Computed values

r2SCAN with HSE06 band edges run on Y3ScO6 (Ia-3), Y self-interstitial (Y_i) (remark: further charges may be stable) finished: transition level below conduction band (+3/+2) = 1.94 eV, transition level above valence band (+2/+1) = 4.30 eV, transition level below conduction band (+2/+1) = 1.06 eV
HSE run on CaAl2SiO6 (Cc), Ca vacancy (remark: further charges may be stable) finished: transition level below conduction band (+2/+1) = 5.88 eV, transition level below conduction band (+1/-1) = 5.78 eV, transition level above valence band (-1/-2) = 1.80 eV, transition level below conduction band (-1/-2) = 4.85 eV
DD-RSH-CAM run on rhombohedral bismuth(III) selenide, F replacing Se (F_Se), 6c position, (x, y, z) = (0, 0, 0.21) (remark: further charges may be stable) finished: transition level below conduction band (+1/0) = 0.00 eV
r2SCAN with HSE06 band edges run on monoclinic zirconium dioxide, Zr self-interstitial (Zr_i) (remark: further charges may be stable) finished: transition level below conduction band (+1/0) = 0.89 eV
r2SCAN with HSE06 band edges run on 10H-silicon carbide (P3m1), Si vacancy (V_Si), 1b site (1/3, 2/3, 0.1) finished: transition level below conduction band (+2/+1) = 1.59 eV, transition level above valence band (-1/-2) = 2.49 eV, transition level below conduction band (-1/-2) = 0.41 eV